At the r²SCAN level, Pb2EuAl3O8 (Pn-3m) shows a volume of the unit cell of 855.7 Å³ and a number of atoms in the cell of 56. According to GGA-PBEsol, trigonal cadmium selenide (P3_121) (remark: doubtful) has a volume of the unit cell of 150.1 Å³ and a number of formula units Z of 3. At the optB88-vdW level, platinum shows a volume of the unit cell of 63.33 Å³ and a number of atoms in the cell of 4. According to GGA-PBEsol, trigonal praseodymium oxytelluride (P-3m1) has a volume of the unit cell of 100.1 Å³, a number of atoms in the cell of 5 and a volume per atom of 20.02 Å³. At the r²SCAN level, monoclinic Y6GeS5 (C2/m) shows a volume of the unit cell (24 atoms) of 525.8 Å³. According to HSE, tetragonal magnesium cadmium telluride (MgCdTe2) (P4/mmm) has a volume of the unit cell of 108.7 Å³ and a number of formula units Z of 1. At the r²SCAN+rVV10 level, monoclinic AgC2O2 (P2_1/c) shows a volume of the unit cell (Z = 4) of 236.0 Å³. At the r²SCAN level, tetragonal calcium platinum copper silicide (Ca2Pt4CuSi3) (P-4m2) shows a volume of the unit cell (10 atoms) of 173.8 Å³.